Q: What does HSE06 + spin-orbit coupling give for p-type conduction in Sr3Ta6Si4O26 in P-62m (remark: The holes are so heavy that they may hop rather than move in bands, which the calculation assumes)?
A: The Seebeck coefficient α for a doping density of 1e+18/cm³ at 900 K is 834 μV/K, the Seebeck coefficient α for a doping density of 1e+19/cm³ at 900 K is 636 μV/K, the Seebeck coefficient α for a doping density of 1e+20/cm³ at 900 K is 438 μV/K and the Seebeck coefficient α for a doping density of 1e+21/cm³ at 900 K is 238 μV/K.

Task: estimate the r²SCAN result for LaIr2GaGe in P4/nmm.
Answer: bulk modulus B 155 GPa

Task: estimate the r²SCAN result for TiSbTe in Immm.
Answer: D(E) averaged from about 0.2 eV below to about 0.2 eV above EF 0.192 states/eV per atom

Task: estimate the PBE0 result for Hf on Si's site next to P on Si's site in beta-Si3N4 in P63/m (remark: some electrons of Hf_Si–P_Si(-5) may be the host's own; Hf_Si–P_Si(-5) may not be converged).
Answer: (3-/5-) level relative to the valence band maximum 5.73 eV

Task: estimate the r²SCAN + spin-orbit coupling result for holes in M-type LuTaO4 in C2/c.
Answer: Seebeck coefficient α for a doping density of 1e+18/cm³ at 900 K 828 μV/K, Seebeck coefficient α for a doping density of 1e+19/cm³ at 900 K 629 μV/K, Seebeck coefficient α for a doping density of 1e+20/cm³ at 900 K 432 μV/K and Seebeck coefficient α for a doping density of 1e+21/cm³ at 900 K 241 μV/K

Task: estimate the r²SCAN result for RhZn3 in I4/mmm.
Answer: bulk modulus B 150 GPa

Task: estimate the PBEsol result for TaTiMn4 in F-43m.
Answer: lowest zone-centre optic mode frequency (negative when imaginary) 142.1 1/cm

Task: estimate the PET-OMat-S (machine-learned potential) result for Ti3Cu4 in I4/mmm ((001)-plane biaxial strain: -1.2%).
Answer: E(ε) − E(0) 2.516 meV per atom and average in-plane stress (tensile positive) -2.368 GPa

Q: What does r²SCAN give for LaAg6In6 in Immm?
A: The resistivity–mean free path product along the worst axis is 21.2 ×10⁻¹⁶ Ω m².

Task: estimate the r²SCAN+U result for CeHg2Co3F12 in C2/m.
Answer: energy above the ground-state hull 159 meV per atom and crystallographic density Dx 4.63 g/cm³

Task: estimate the r²SCAN result for Na2RuO3 in C2/c (remark: without LO-TO splitting).
Answer: ω_max(Γ) 593 1/cm

Task: estimate the r²SCAN result for Na4Sc3NpSe8 in R-3m.
Answer: electric field gradient Vzz at Sc -0.59 ×10²¹ V/m², Sc quadrupolar asymmetry parameter ηQ 0.89, absolute value of the nuclear quadrupole coupling constant of scandium 3.13 MHz and highest-frequency Sc NQR line 0.614 MHz

Task: estimate the HSE06 result for Ba2AuP3 in Fmmm.
Answer: max abs(m) in P atomic spheres 0.21 μB

Task: estimate the r²SCAN+rVV10 result for Ba2ScUS6 in P2_1/c.
Answer: distance between the nearest scandium and sulfur atoms 2.55 Å, distance between the nearest uranium and sulfur atoms 2.59 Å and distance between the nearest barium and sulfur atoms 3.16 Å

Q: What does r²SCAN shifted to the HSE06 gap give for Sr3Sc(BO3)3 in R-3?
A: The static index of refraction (electronic only) is 1.73, the high-frequency dielectric constant ε∞ is 2.99, the real refractive index (589 nm) is 1.75, the Δn(λ → ∞) is 0.015, the birefringence Δn at 589 nm is 0.016 and the Abbe coefficient is 61.

Task: estimate the r²SCAN with HSE06 band edges result for Ti_{i} in zincblende CdS (remark: further charges may be stable).
Answer: number of unpaired spins in charge state +4 0.00, number of unpaired spins in charge state +3 1 and number of unpaired spins in charge state +2 2

Task: estimate the r²SCAN result for Pd12CuZn3 in P4/mmm.
Answer: avg. Im ε_inter for λ from 800 to 2500 nm 40

Q: What does r²SCAN+rVV10 with HSE06 band edges give for a RbDyO2(10-11) [R-3m]/ZnSe(110) [F-43m] junction (remark: 4f levels left out)?
A: The valence band step from ZnSe to RbDyO2 is -0.650 eV and the conduction band step from ZnSe to RbDyO2 is 2.05 eV.

Q: What does HSEsol give for the (010) surface of monoclinic Cu2SiS3 in Cc (16.6 Å film) (remark: doubtful: it includes the strain energy of another functional's geometry)?
A: The γ_surf is 0.56 J/m^2.

Task: estimate the r²SCAN result for Hf4Zn3In in Pmmm.
Answer: electric field gradient Vzz at In -8.61 ×10²¹ V/m², In quadrupolar asymmetry parameter ηQ 0.40, absolute value of the nuclear quadrupole coupling constant of indium 161 MHz and highest-frequency In NQR line 26.4 MHz

Q: What does r²SCAN+rVV10 shifted to the HSE06 gap give for C10H12I4N2Pb in P2_1/c?
A: The calculated absorption threshold measured from the band-gap energy is 0.05 eV, the photon energy at which the direct absorption coefficient reaches 10 μm⁻¹ is 3.42 eV, the direct-transition absorption coefficient α(589 nm) is 0.00 per μm and the ideal solar cell efficiency for a 0.5 μm thick absorber with direct absorption only is 8.9 %.

Q: What does PBEsol give for Zr5Zn in P4/mmm?
A: The lowest zone-centre optic mode frequency (negative when imaginary) is 62.83 1/cm.

Task: estimate the r²SCAN+U+rVV10 result for KCo2PdCl8 in P-1.
Answer: net magnetic moment μ 0.42 μB/atom

Task: estimate the r²SCAN result for beta-GaO(OH).
Answer: stiffness coefficient c11 362 GPa, stiffness coefficient c12 85.3 GPa, stiffness coefficient c13 116 GPa, stiffness coefficient c22 263 GPa, stiffness coefficient c23 56.6 GPa and stiffness coefficient c33 272 GPa

Q: What does r²SCAN give for MgAg2ZnGa in P3m1?
A: The N_4d(EF) of Ag in states/(eV·Ag atom) is 0.037, the N_3d(EF) of Zn in states/(eV·Zn atom) is 0.006, the N_4s(EF) of Ga in states/(eV·Ga atom) is 0.046 and the N_4p(EF) of Ga in states/(eV·Ga atom) is 0.55.

Task: estimate the HSE06 result for a (11-20)-oriented Tl2GeF6 surface in P-3m1 (d_slab = 5.8 Å).
Answer: surface electron affinity 2.27 eV

Task: estimate the r²SCAN+rVV10 result for Rb2Cu3AlS4 in Ibam.
Answer: formation enthalpy -0.97 eV/atom

Task: estimate the r²SCAN with HSE06 band edges result for Ta_{Mo} in BaMo4O8(PO4)2 in I-42m.
Answer: spectral width of the emission at room temperature (h⁺ capture, initial q = -1) 0.69 eV

Task: estimate the r²SCAN+U result for Cd2Co3O8 in P-1.
Answer: calculated band gap 1.25 eV

Q: What does HSE06 + spin-orbit coupling give for negative charge carriers (e⁻) in Sr6Y2Al4O15 in C2?
A: The maximum power factor divided by relaxation time at room temperature is 2.7 ×10¹⁰ W/(m K² s), the maximum power factor divided by relaxation time at 600 K is 7.4 ×10¹⁰ W/(m K² s) and the maximum power factor divided by relaxation time at 900 K is 13 ×10¹⁰ W/(m K² s).

Task: estimate the r²SCAN result for a (021)-oriented HfTiN surface in Cmmm.
Answer: E_vac − EF 4.08 eV

Task: estimate the r²SCAN result for ZrI2 in Pmn21.
Answer: crystallographic density Dx 5.61 g/cm³, energy relative to competing phases -31 meV per atom and atomisation energy per atom 3.77 eV/atom